Simulation summary

Formula & Symmetry & Method & Total-energy difference E − E_I4/mcm [meV per atom] \\
\hline
hexagonal cobalt disilicide & P6/mmm & RPA@r2SCAN & 690.0 \\